Simulation summary

Task: estimate the r²SCAN result for LuTc₂SiC in No. 71.
Answer: volume of the conventional unit cell 296.8 Å³ and number of formula units Z 4

Task: estimate the r²SCAN result for MnFeCo₂ in No. 123.
Answer: unit cell volume 45.88 Å³ and number of formula units Z 1

Q: What does SevenNet-l3i5 (machine-learned potential) give for Sc₄Ir₂CuAgAl₈ in No. 8?
A: The unit-cell volume (Z = 2) is 551.9 Å³ and the volume per atom is 17.25 Å³.

Q: What does revTPSS give for YGaH₆ in No. 166?
A: The unit cell volume (hexagonal axes, Z = 3) is 203.5 Å³ and the volume per atom is 8.479 Å³.

Q: What does r²SCAN give for Ca2Pd3Ga4Ge in P-4m2?
A: The volume of the conventional unit cell is 189.5 Å³ and the number of formula units Z is 1.

Q: What does PET-OMat-S (machine-learned potential) give for MoAl2 in P6/mmm?
A: The conventional cell volume (Z = 1) is 45.60 Å³ and the volume per atom is 15.20 Å³.

Q: What does GGA-PBE give for IrSn₂ in No. 225?
A: The volume of the conventional unit cell (12 atoms) is 269.4 Å³ and the volume per atom is 22.45 Å³.

Task: estimate the HSE result for Na₂Li₂ZnTeO₆ in No. 70.
Answer: unit cell volume 1062 Å³ and number of formula units Z 8

Q: What does GGA-PBEsol give for Sr₂Ca₆SiGe₃ in No. 6?
A: The cell volume (12 atoms) is 341.0 Å³.

Task: estimate the GGA-PBEsol result for Cs₂BrCl in No. 123.
Answer: cell volume V 144.5 Å³, number of atoms in the cell 4 and volume per atom 36.13 Å³

Q: What does optB88-vdW give for Hf₃SnS₅Te₃ in No. 156?
A: The volume of the conventional unit cell (Z = 1) is 314.0 Å³.

Task: estimate the GGA-PBE result for LiCuS in No. 131.
Answer: cell volume 87.70 Å³ and number of formula units Z 2